Formula; Symmetry; Method; Remark; Result
AgCuHgGeS4; I-4; PET-OMat-S (machine-learned potential); -; cell volume (16 atoms) 352.0 Å³
HfZrSiP; R3m; MS-B86bl; -; "cell volume (hexagonal axes) 227.8 Å³; number of atoms in the cell 12"
PbAs2S4; R-3m; r2SCAN+rVV10+SOC; -; "cell volume (hexagonal axes) 456.4 Å³; number of formula units Z 3"
bowieite (rhodium(III) sulfide); -; MACE-MPA-0 (a learned potential that was trained on PBE), at its own relaxed structure and not DFT's; -; "cell volume 325.8 Å³; number of atoms in the cell 20; volume per atom 16.29 Å³"
FrCs2Ag3Sb2; R-3m; BEEF-vdW; -; cell volume (hexagonal axes, Z = 3) 983.0 Å³
InSnAu4Sb2Bi4; Pm; MACE-MPA-0 (machine-learned potential); -; "cell volume 335.4 Å³; number of formula units Z 1"
SrAuSi3; Fmm2; vdW-DF; -; "cell volume (20 atoms) 419.4 Å³; volume per atom 20.97 Å³"
KCr3As3; P2_1/m; r2SCAN+rVV10; -; cell volume (14 atoms) 304.6 Å³
ordered Mg0.5Cd0.5Te; R3m; vdW-DF-C09; -; cell volume (hexagonal axes, 12 atoms) 413.3 Å³
NbCuAl; Imma; r2SCAN; -; "cell volume 174.1 Å³; number of atoms in the cell 12; volume per atom 14.51 Å³"
WSCl2; I-4m2; r2SCAN+U; -; "cell volume 1027 Å³; number of formula units Z 8"
Mo2S3Se; C2/m; MACE-MPA-0+D3(BJ) (machine-learned potential); -; "cell volume 439.6 Å³; number of formula units Z 4"
Sn2ZrGeS4Se4; C2; PET-OMat-S+D3(BJ) (machine-learned potential); doubtful: it relaxed to a cell whose proportions differ from the given one's by over 8%; cell volume (24 atoms) 660.3 Å³
CaZnO2; Cmmm; PBE; -; "cell volume 248.6 Å³; number of formula units Z 4"
Zn4Ga3B3O13; P-43n; r2SCAN; -; "cell volume 504.2 Å³; number of atoms in the cell 46"
TaAu2Al; P6_3/mmc; HSE06; -; "cell volume 139.6 Å³; number of formula units Z 2"
SrAgAsO4; Cmcm; WC; -; cell volume (28 atoms) 422.6 Å³
RhAsSe; Pca2_1; r2SCAN; -; "cell volume 212.9 Å³; number of formula units Z 4"
SrZnSbH; P3m1; r2SCAN; -; "cell volume (4 atoms) 85.83 Å³; volume per atom 21.46 Å³"
Rh8AuB5; C2/m; r2SCAN; -; "cell volume 331.8 Å³; number of atoms in the cell 28; volume per atom 11.85 Å³"
TlAg3S2; P-3m1; HSE06; -; cell volume (6 atoms) 169.8 Å³
Sc2In; P6_3/mmc; r2SCAN; -; cell volume (6 atoms) 138.6 Å³
Ca2Ni15Zn2; R-3m; r2SCAN; -; cell volume (hexagonal axes, Z = 3) 716.5 Å³
Y6Cu4AgAu; I4/mmm; GAM; -; "cell volume 553.6 Å³; number of atoms in the cell 24"